DFT results

[PBE] Ca2Ag7 (Cmcm): unit cell volume (36 atoms) = 759.9 Å³, volume per atom = 21.11 Å³
[r2SCAN] Ba4CuN3 (P2/m): unit cell volume (Z = 4) = 856.0 Å³, volume per atom = 26.75 Å³
[PBEsol] InCu (Cmcm): unit cell volume (8 atoms) = 137.0 Å³, volume per atom = 17.12 Å³
[r2SCAN] Ni3Be2Si2 (R3m): unit cell volume (hexagonal axes) = 221.1 Å³, number of formula units Z = 3, volume per atom = 10.53 Å³
[PBEsol] In2GaAlAs4 (R3m): unit cell volume (hexagonal axes) = 609.7 Å³, number of formula units Z = 3
[r2SCAN] Zr2NbBi (P4/mmm): unit cell volume = 87.81 Å³, number of atoms in the cell = 4
[PBEsol] rock-salt GeS (Fm-3m): unit cell volume = 152.1 Å³, number of formula units Z = 4, volume per atom = 19.01 Å³
[r²SCAN+D4] HgV2O6 (Cmce): unit cell volume = 511.9 Å³, number of atoms in the cell = 36, volume per atom = 14.22 Å³